DFT results

| formula | space group | functional | result |
|---|---|---|---|
| SiTeS | C2/m | r2SCAN+rVV10 | unit cell volume (Z = 4) 358.2 Å³ |
| NbZr5C3N3 | No. 156 | DFT (PBE) | unit cell volume (12 atoms) 148.0 Å³ |
| vacancy-ordered double perovskite rubidium hexachlorozirconate | No. 225 | MS1 | unit cell volume 1122 Å³; number of formula units Z 4 |
| BaTe4O9 | No. 15 | DFT-LDA | unit cell volume 1765 Å³; number of formula units Z 8; volume per atom 15.76 Å³ |